compound; symmetry; case; theory; result
Y₆Zn₂₃; Fm3̄m, No. 225; -; DFT (r2SCAN); formation energy from the elements -0.4 eV per atom
orthorhombic LaYO₃ (100) grown on α-Ge₃N₄ (101̄0); -; -; r2SCAN+rVV10 with HSE06 band edges; "VBO (LaYO₃ − Ge₃N₄) -1.27 eV; CBO (LaYO₃ − Ge₃N₄) 1.26 eV"
Ca₃ZnAl₄; Pmmn, No. 59; -; DFT (r2SCAN); "PDOS(EF) of calcium 3d orbitals per eV per atom of Ca 0.25; PDOS(EF) of zinc 3d orbitals per eV per atom of Zn 0.006; PDOS(EF) of aluminum 3p orbitals per eV per atom of Al 0.21"
CoNiAl₂; P4/mmm, No. 123; -; DFT (r2SCAN); average volume per atom 12 A^3/atom
AuAlS₂; P2/c, No. 13; +0.75% uniaxial strain along [001]; hybrid DFT (HSE06); average volume per atom 19 A^3/atom
LaMgSn₂; P4/mmm, No. 123; -; DFT (r2SCAN); formation energy from the elements -0.6 eV per atom
Rb3MnNp2Te6; C2/m; -; r2SCAN+rVV10; "PDOS(EF) of manganese 3d orbitals per eV per atom of Mn 0.071; PDOS(EF) of neptunium 6d orbitals per eV per atom of Np 0.054; PDOS(EF) of neptunium 5f orbitals per eV per atom of Np 0.56; PDOS(EF) of tellurium 5s orbitals per eV per atom of Te 0.003; PDOS(EF) of tellurium 5p orbitals per eV per atom of Te 0.22"
Fe₂Ni₉Ga; P4/mmm, No. 123; -; r2SCAN + SOC; net spin magnetization 1.05 T